First-principles data

According to r²SCAN+U, Cu3FeCmTi3O12 (R-3) has a unit-cell volume (hexagonal axes, 60 atoms) of 616.8 Å³.
At the DFT-r2SCAN level, hexagonal MgO (P6₃/mmc) shows a conventional cell volume (Z = 6) of 112.1 Å³ and a volume per atom of 9.340 Å³.
According to DFT-PBE, cubic ScTaFe₄ (F4̄3m) has a conventional cell volume (24 atoms) of 326.6 Å³ and a volume per atom of 13.61 Å³.
According to DFT-r2SCAN, cubic TiAg₃ (Fm3̄m) has a unit cell volume (16 atoms) of 271.3 Å³.
According to DFT-r2SCAN, rhombohedral Hf₃Zr₃TaN₈ (R3̄m) has a volume of the unit cell (hexagonal axes, 45 atoms) of 551.7 Å³.
According to PET-OMat-S+D3(BJ) (machine-learned potential), orthorhombic In₂GaAlSb₄ (Fmm2) has a cell volume V of 2038 Å³ and a number of atoms in the cell of 64.
At the SevenNet-0 (machine-learned potential) level, monoclinic Ba₂C₂I (C2/c) (remark: doubtful: it relaxed to a cell whose proportions differ from the given one's by over 8%) shows a cell volume V (Z = 4) of 657.2 Å³.
At the LAK level, InAlP2 (P3m1) shows a cell volume V (4 atoms) of 94.52 Å³ and a volume per atom of 23.63 Å³.
At the BLYP level, orthorhombic Au₄In₂SnSb (Pmm2) shows a volume of the unit cell of 200.3 Å³ and a number of formula units Z of 1.
At the optB88-vdW level, hexagonal ZrGe (P6₃/mmc) shows a unit-cell volume of 86.05 Å³, a number of formula units Z of 2 and a volume per atom of 21.51 Å³.
According to DFT-r2SCAN, cubic Ti₂MoAu (Fm3̄m) has a cell volume (Z = 4) of 255.9 Å³.
According to MACE-MPA-0 (machine-learned potential), monoclinic ScBP₂ (Cm) has a unit-cell volume of 376.9 Å³ and a number of formula units Z of 6.
At the r²SCAN+rVV10 level, monoclinic PbGeI₄ (C2/m) shows a volume of the unit cell of 468.7 Å³ and a number of atoms in the cell of 12.
According to DFT-r2SCAN, LaRuGe2 (P21/m) has a unit cell volume of 165.4 Å³ and a number of atoms in the cell of 8.
At the EAM (force field) level, monoclinic Co₂Pd₃Ni (C2/m) shows a unit-cell volume of 157.9 Å³ and a number of formula units Z of 2.
According to PBEsol+D3(BJ), tetragonal NaAg₄I₅ (I4/mmm) has a unit cell volume (20 atoms) of 534.3 Å³.